Rb2MgPb (Cmcm) by r²SCAN -> unit cell volume (Z = 4) 708.3 Å³, volume per atom 44.27 Å³
CdSc3N (Pm-3m) by GGA-PBEsol -> unit cell volume 86.19 Å³, number of formula units Z 1, volume per atom 17.24 Å³
Ga6As5Sb (Pm) by r²SCAN -> unit cell volume 285.0 Å³, number of formula units Z 1
rhombohedral Sn4ZnCo2 (R-3m, rhombohedral) by r²SCAN -> unit cell volume (hexagonal axes, Z = 3) 400.1 Å³
orthorhombic Cd3Hg2Se4Te (Imm2, orthorhombic) by GGA-PBEsol -> unit cell volume 593.1 Å³, number of formula units Z 2
orthorhombic Pd2Ni2FeZr (Imm2, orthorhombic) by EAM (force field) -> unit cell volume 170.5 Å³, number of atoms in the cell 12
BaAlSb2O8 (P-3m1) by r²SCAN -> unit cell volume (12 atoms) 197.9 Å³, volume per atom 16.49 Å³
tetragonal AuNaF4 (I4/mcm, tetragonal) by SevenNet-l3i5 (machine-learned potential) -> unit cell volume (24 atoms) 356.3 Å³
orthorhombic Al2KRbSi2 (Pmma, orthorhombic) by r²SCAN -> unit cell volume (12 atoms) 313.3 Å³, volume per atom 26.11 Å³
monoclinic C6H16Ag2Cl4N2 (P2_1/c, monoclinic) by r²SCAN+rVV10 -> unit cell volume 637.2 Å³, number of formula units Z 2
monoclinic Ag5YBa2S6 (C2/m, monoclinic) by r²SCAN -> unit cell volume (Z = 2) 651.8 Å³
Hf5Pd (P4/mmm) by LDA -> unit cell volume (6 atoms) 117.4 Å³, volume per atom 19.56 Å³
rhombohedral LiKCsSb (R3m, rhombohedral) by SCAN+rVV10 -> unit cell volume (hexagonal axes) 482.1 Å³, number of formula units Z 3, volume per atom 40.17 Å³
monoclinic PtMgBi2O6 (P2_1/c, monoclinic) by r²SCAN -> unit cell volume 251.6 Å³, number of formula units Z 2, volume per atom 12.58 Å³
cubic AuRb (Pm-3m, cubic) by r²SCAN+SOC -> unit cell volume 68.52 Å³, number of formula units Z 1, volume per atom 34.26 Å³
cubic AgTi (Pm-3m, cubic) by GGA-PBEsol -> unit cell volume 33.77 Å³, number of atoms in the cell 2, volume per atom 16.88 Å³
Ti2TaZn (P4/mmm) by r²SCAN -> unit cell volume (Z = 1) 64.88 Å³
rhombohedral ScYLa2O6 (R3, rhombohedral) by GGA-PBEsol -> unit cell volume (hexagonal axes) 445.1 Å³, number of formula units Z 3
orthorhombic Ti2TaC3 (Immm, orthorhombic) by PET-MAD-S 1.6 (machine-learned potential) -> unit cell volume 126.4 Å³, number of atoms in the cell 12
P (R-3m) by optB86b-vdW -> unit cell volume (hexagonal axes) 340.0 Å³, number of atoms in the cell 21
trigonal Ge4Si3C (P3m1, trigonal) by MS2 -> unit cell volume 151.7 Å³, number of formula units Z 1
L12 Pt3Tm by optB86b-vdW -> unit cell volume (Z = 1) 66.96 Å³
trigonal ordered In0.5Al0.5N (P3m1, trigonal) by LAK -> unit cell volume (4 atoms) 53.04 Å³
rhombohedral VInO2 (R-3m, rhombohedral) by PET-OMat-S (machine-learned potential) -> unit cell volume (hexagonal axes) 164.6 Å³, number of formula units Z 3
ScGa3Al3N7 (Cm) by MACE-MPA-0 (machine-learned potential) -> unit cell volume 324.9 Å³, number of atoms in the cell 28, volume per atom 11.60 Å³
cubic Ir4YLa (F-43m, cubic) by r²SCAN -> unit cell volume 443.6 Å³, number of atoms in the cell 24
tetragonal MgGeN2 (I-42d, tetragonal) by PET-OMat-S (machine-learned potential) -> unit cell volume 193.3 Å³, number of atoms in the cell 16, volume per atom 12.08 Å³
ZrIrGe (Pnma) by r²SCAN -> unit cell volume (12 atoms) 201.2 Å³
orthorhombic PdRh5Y6 (Cmmm, orthorhombic) by PET-OMat-S (machine-learned potential) -> unit cell volume 491.0 Å³, number of atoms in the cell 24
tetragonal Zr2PbCaO6 (P4mm, tetragonal) by GGA-PBEsol -> unit cell volume (10 atoms) 142.1 Å³
MnIr3 (P63/mmc) by r²SCAN -> unit cell volume 111.2 Å³, number of atoms in the cell 8, volume per atom 13.90 Å³
orthorhombic Li2K4AsP (Amm2, orthorhombic) by GGA-PBE -> unit cell volume 477.0 Å³, number of formula units Z 2, volume per atom 29.81 Å³